DFT results

r²SCAN+rVV10 gives AuRb5H4 (space group C2/m) an electrons per atom (filled shells, Rb 4p) of 6.0, a band centre from the valence band top (filled shells, Rb 4p) of -10.50 eV, an electrons per atom (filled shells, Au 5d) of 10, a band centre from the valence band top (filled shells, Au 5d) of -1.95 eV, an electrons per atom (filled shells, H 1s) of 1.6 and a band centre from the valence band top (filled shells, H 1s) of -0.38 eV.
DFT-r2SCAN gives RhFeTiGe (space group F-43m) an electrons per atom (filled shells, Ti 3d) of 2.9, a band centre from the Fermi level (filled shells, Ti 3d) of -2.56 eV, an electrons per atom (filled shells, Fe 3d) of 7.0, a band centre from the Fermi level (filled shells, Fe 3d) of -1.91 eV, an electrons per atom (filled shells, Rh 4d) of 8.4 and a band centre from the Fermi level (filled shells, Rh 4d) of -3.52 eV.
r²SCAN+rVV10 gives CoTaSe4 (space group Pmn21) an electrons per atom (filled shells, Co 3d) of 7.7, a band centre from the Fermi level (filled shells, Co 3d) of -2.09 eV, an electrons per atom (filled shells, Ta 5d) of 3.8, an electrons per atom (filled shells, Se 4p) of 4.3 and a band centre from the Fermi level (filled shells, Se 4p) of -3.48 eV.
r²SCAN+rVV10 gives CsAuSe3 (space group C2/c) an electrons per atom (filled shells, Cs 5p) of 6.0, a band centre from the valence band top (filled shells, Cs 5p) of -8.29 eV, an electrons per atom (filled shells, Au 5d) of 9.6, a band centre from the valence band top (filled shells, Au 5d) of -3.37 eV, an electrons per atom (filled shells, Se 4p) of 4.4 and a band centre from the valence band top (filled shells, Se 4p) of -2.77 eV.
DFT-r2SCAN gives Zr2Fe3Co (space group R-3m) an electrons per atom (filled shells, Zr 4d) of 3.2, a band centre from the Fermi level (filled shells, Zr 4d) of -2.44 eV, an electrons per atom (filled shells, Fe 3d) of 6.7, a band centre from the Fermi level (filled shells, Fe 3d) of -2.79 eV, an electrons per atom (filled shells, Co 3d) of 7.7 and a band centre from the Fermi level (filled shells, Co 3d) of -2.72 eV.
DFT-r2SCAN predicts that Ca3SiO4Cl2 (space group P21/c) has an electrons per atom (filled shells, Si 3p) of 0.9, a band centre from the valence band top (filled shells, Si 3p) of -3.35 eV, an electrons per atom (filled shells, O 2p) of 5.3, a band centre from the valence band top (filled shells, O 2p) of -1.75 eV, an electrons per atom (filled shells, Cl 3p) of 5.7 and a band centre from the valence band top (filled shells, Cl 3p) of -1.51 eV.
r²SCAN+rVV10 predicts that Cd3Cs2Te4 (space group Ibam) has an electrons per atom (filled shells, Te 5p) of 5.1 and a band centre from the valence band top (filled shells, Te 5p) of -1.54 eV.
DFT-r2SCAN gives rock-salt LiH an electrons per atom (filled shells, H 1s) of 1.6 and a band centre from the valence band top (filled shells, H 1s) of -2.01 eV.
DFT-r2SCAN gives BiInAu3 (space group P21/m) an electrons per atom (filled shells, Au 5d) of 9.7, a band centre from the Fermi level (filled shells, Au 5d) of -4.57 eV, an electrons per atom (filled shells, In 5s) of 1.4, a band centre from the Fermi level (filled shells, In 5s) of -5.51 eV, an electrons per atom (filled shells, In 5p) of 2.1 and a band centre from the Fermi level (filled shells, In 5p) of -3.61 eV.
r²SCAN+rVV10 gives Bi2K8Se (space group Immm) an electrons per atom (filled shells, Se 4p) of 5.4 and a band centre from the valence band top (filled shells, Se 4p) of -2.04 eV.
DFT-r2SCAN predicts that Al5Ni4La2 (space group Fmmm) has an electrons per atom (filled shells, La 5d) of 2.4, a band centre from the Fermi level (filled shells, La 5d) of -2.25 eV, an electrons per atom (filled shells, La 4f) of 0.2, a band centre from the Fermi level (filled shells, La 4f) of -1.64 eV, an electrons per atom (filled shells, Ni 3d) of 8.9 and a band centre from the Fermi level (filled shells, Ni 3d) of -1.85 eV.
r²SCAN+rVV10 predicts that C12H8CdN8S2 (space group P-1) has an electrons per atom (filled shells, Cd 4d) of 10, a band centre from the valence band top (filled shells, Cd 4d) of -6.83 eV, an electrons per atom (filled shells, C 2p) of 2.6, a band centre from the valence band top (filled shells, C 2p) of -5.11 eV, an electrons per atom (filled shells, N 2p) of 3.4 and a band centre from the valence band top (filled shells, N 2p) of -4.23 eV.
r²SCAN+U gives Sr2FeInO5 (space group Cmc21) an electrons per atom (filled shells, Fe 3d) of 5.7, a band centre from the valence band top (filled shells, Fe 3d) of -4.91 eV, an electrons per atom (filled shells, In 5s) of 0.6, a band centre from the valence band top (filled shells, In 5s) of -4.47 eV, an electrons per atom (filled shells, In 5p) of 0.7 and a band centre from the valence band top (filled shells, In 5p) of -2.63 eV.
DFT-r2SCAN predicts that BiLaBa2O6 (space group Fm-3m) has an electrons per atom (filled shells, Bi 6s) of 1.0, a band centre from the valence band top (filled shells, Bi 6s) of -7.77 eV, an electrons per atom (filled shells, Bi 6p) of 1.1, a band centre from the valence band top (filled shells, Bi 6p) of -3.32 eV, an electrons per atom (filled shells, O 2p) of 5.0 and a band centre from the valence band top (filled shells, O 2p) of -1.34 eV.
DFT-r2SCAN gives AmPtSr2O6 (space group P21/c) an electrons per atom (filled shells, O 2p) of 4.9 and a band centre from the valence band top (filled shells, O 2p) of -3.34 eV.
r²SCAN+rVV10 predicts that HgTlPS4 (space group P21/m) has an electrons per atom (filled shells, Tl 6s) of 1.9, a band centre from the valence band top (filled shells, Tl 6s) of -3.95 eV, an electrons per atom (filled shells, Tl 6p) of 0.9, an electrons per atom (filled shells, Hg 5d) of 9.9, a band centre from the valence band top (filled shells, Hg 5d) of -6.25 eV and an electrons per atom (filled shells, P 3p) of 2.8.